AuBi2F8 (C2/m, No. 12) by WC => unit-cell volume (Z = 2) 305.3 Å³, volume per atom 13.88 Å³
W2TiMoS8 (Pmm2, No. 25) by r2SCAN+rVV10 => unit-cell volume (12 atoms) 219.7 Å³
Ba2Ag2Sn (C2/c, No. 15) by r2SCAN => unit-cell volume 619.4 Å³, number of formula units Z 4, volume per atom 30.97 Å³
Mn2FeNi4Al (P4/mmm, No. 123) by r2SCAN => unit-cell volume 96.32 Å³, number of atoms in the cell 8, volume per atom 12.04 Å³